{"compound": "LaPt5", "space_group": "P6/mmm", "method": "r²SCAN", "remark": "metallic, and in good metals electrons carry most of the heat", "κ_e (Wiedemann–Franz, 300 K) [W/(m K)]": 33, "K/μ": 2.54, "longitudinal sound velocity v_L [km s⁻¹]": 4.24, "transverse sound velocity [km s⁻¹]": 2.15, "average elastic wave velocity v_m [km s⁻¹]": 2.41, "T_Debye [K]": 271, "κ_ph,min [W/(m K)]": 0.68}
{"compound": "LaYV2O8", "space_group": "I-4m2", "system": "T/K = 300", "method": "r²SCAN", "lattice thermal conductivity along the a axis [W/(m K)]": 5.0, "phonon thermal conductivity along b [W/(m K)]": 5.0, "κ_ph ∥ c [W/(m K)]": 6.3}